Simulation summary

| Crystal | Space group | Case | Method | Remark | Formation energy [eV per atom] |
|---|---|---|---|---|---|
| Ti2RhN | R-3m | - | BEEF-vdW | - | -1.14 |
| BaThTe4 | C2/m | - | r2SCAN+rVV10 | - | -1.48 |
| Th2OsBr2 | R-3m | - | r2SCAN+rVV10 | - | -1.25 |
| NiPtPb2 | P-3m1 | - | r²SCAN | - | -0.14 |
| CsCl-type LaTl | - | - | r²SCAN | - | -0.54 |
| C14H11N2NdO11 | P-1 | - | r2SCAN+rVV10 | - | -0.81 |
| ScTaO3 | C2 | spin-restricted | r2SCAN+U | - | -3.06 |
| Sr2CuAgAl4Si2 | C2 | - | LDA | doubtful: it includes the strain energy of another functional's geometry | -0.34 |
| VRe2Se4 | P1 | - | r²SCAN | - | -0.59 |
| AgZnGaAl2 | I4mm | - | PET-OMAD-S (machine-learned potential) | - | 0.13 |
| ScAlCO | P63mc | - | r²SCAN | - | -1.93 |
| tau-Ni21B6Sb2 | - | - | r²SCAN | - | -0.24 |
| LaNi4As2 | P4_2/mnm | - | r²SCAN | - | -0.58 |
| Ag2MnSnS4 | I-42m | - | r2SCAN+rVV10 | - | -0.43 |
| LiSr4B3N6 | Im-3m | - | r²SCAN | - | -1.28 |
| LaPdGa2Si | Imm2 | - | r²SCAN | - | -0.78 |